La4NiRu2 [Fdd2] / DFT (r2SCAN) / cell volume per atom: 26 Å³/atom
BaSrY4O8 [Pmc21] / r2SCAN shifted to the HSE06 gap / direct absorption onset at α = 1 μm⁻¹: 5.59 eV / calculated energy difference ΔE (absorption onset minus band gap): 0.61 eV / direct absorption onset at α = 10 μm⁻¹: 6.48 eV / direct absorption coefficient at 589 nm: 0.00 per μm / η$_{max}$ of an ideal 0.5 μm thick solar cell (direct transitions only): 0.0 %
O8 Ti4 V1 [P1] / r2SCAN+U / electron effective mass: 2.50 m_e
I1 K2 O6 Y1 [Fm$\bar{3}$m], (001) in-plane biaxial strain of +1% / MACE-MPA-0 (machine-learned potential) (remark: without LO-TO splitting) / highest-frequency Γ mode without LO–TO splitting: 691 cm^-1
P63/mmc Sr(0001) on R-3m Ba3As2O8(0001) / r2SCAN+rVV10 / d$_{min}$ (film–substrate): 2.50 Å / interfacial dipole shift: 2.57 eV
Al2 Ca3 Pd5 [P4/mbm] / DFT (r2SCAN) / absorption cross section per unit volume of a small sphere in water from 400 to 700 nm: 42 μm²/μm³ / absorption cross section per unit volume of a small sphere in water from 700 to 1350 nm: 3.7 μm²/μm³
Ca2 Hf1 O4 [Pbam] / DFT (r2SCAN) / density ρ: 5.84 g/cm^3 / E$_{hull}$ (compound itself excluded from the hull): 3 meV/atom / cohesive energy E$_{c}$: 6.65 eV atom⁻¹
Al1 Ba1 F1 Si1 [P4/nmm] / DFT (r2SCAN) / second-order elastic constant C$_{11}$: 101 GPa / second-order elastic constant C$_{12}$: 33.7 GPa / second-order elastic constant C$_{13}$: 38.9 GPa / second-order elastic constant C$_{33}$: 74.1 GPa / second-order elastic constant C$_{44}$: 35.4 GPa / second-order elastic constant C$_{66}$: 32.4 GPa
Ag1 Al5 Ga1 [P4/mmm] / DFT (r2SCAN) / lattice parameter along the a axis: 3.957 Å / c: 7.829 Å / density ρ: 4.233 g/cm^3 / mean nearest-neighbour (NN) spacing: 2.729 Å
H2 Ni1 Ti2 [I4/mmm] / RPA@PBEsol (remark: doubtful: it includes the strain energy of another functional's geometry) / ΔE$_{f}$: -0.4 eV atom⁻¹
MgSb2Te4 [R-3m] / r2SCAN+rVV10 / averaged Mg self-IFC: 47 N/m / averaged Sb self-IFC: 73 N/m / averaged Te self-IFC: 67 N/m
beta-MgMoO4 [C2/m] / r2SCAN0 / lattice parameter along the a axis: 10.228 Å / b: 9.218 Å / c: 6.995 Å / unit cell parameter beta: 107.12 degrees
In3 Ni1 [Cmcm] / DFT (r2SCAN) / imaginary part of the interband dielectric function at 3 eV: 20 / imaginary part of the interband dielectric function at 5 eV: 3.9
Cd3 Hg1 S2 Se2 [R3m] / DFT (LDA) / Hill-averaged shear modulus G$_{H}$: 16.66 GPa / VRH-averaged elastic modulus E: 45.76 GPa / single-crystal elastic constant C11: 87.78 GPa / single-crystal elastic constant C12: 48.63 GPa / single-crystal elastic constant C13: 43.62 GPa / single-crystal elastic constant C33: 93.29 GPa
Ga2 Ni1 Ru1 Zr8 [P422] / DFT (r2SCAN) / cell volume per atom: 20 Å³/atom
LiLuC2O6 [R-3], In substituting for Lu, 1 in 4 / DFT (r2SCAN) (remark: doubtful) / c: 15.54 Å